Computed values

r2SCAN run on HfO₄Ti (space group I4₁/a) finished: lowest q = 0 optical phonon frequency ν_opt (minus sign if imaginary) = 128.9 cm⁻¹
HSE06 run on AlTiW (space group Cmcm) finished: lowest q = 0 optical phonon frequency ν_opt (minus sign if imaginary) = 101.2 cm⁻¹